First-principles data

r²SCAN gives Hf3RhIr2Al3 in P-62m, hexagonal a number of electrons in occupied 3p states per Al atom of 2.3 and an aluminum 3p band centre (filled states only, Fermi level at zero) of -3.30 eV.

r2SCAN+U gives Ca3Fe2Mo2O12 in P1, triclinic a number of electrons in occupied 3d states per Fe atom of 5.6, a normalized first moment of the occupied Fe 3d projected density of states about the VBM of -5.50 eV, a number of electrons in occupied 4d states per Mo atom of 3.3, a normalized first moment of the occupied Mo 4d projected density of states about the VBM of -4.37 eV, a number of electrons in occupied 2p states per O atom of 5.0 and a normalized first moment of the occupied O 2p projected density of states about the VBM of -2.36 eV.

r²SCAN gives ScMg3Ag in Pnma, orthorhombic a number of electrons in occupied 3d states per Sc atom of 2.0, a scandium 3d band centre (filled states only, Fermi level at zero) of -0.93 eV, a number of electrons in occupied 4d states per Ag atom of 9.9 and a silver 4d band centre (filled states only, Fermi level at zero) of -5.26 eV.

r²SCAN predicts that BaTaH7 in P21, monoclinic has a number of electrons in occupied 5p states per Ba atom of 6.0, a normalized first moment of the occupied Ba 5p projected density of states about the VBM of -12.73 eV, a number of electrons in occupied 5d states per Ta atom of 4.0, a normalized first moment of the occupied Ta 5d projected density of states about the VBM of -3.36 eV, a number of electrons in occupied 1s states per H atom of 1.2 and a normalized first moment of the occupied H 1s projected density of states about the VBM of -3.50 eV.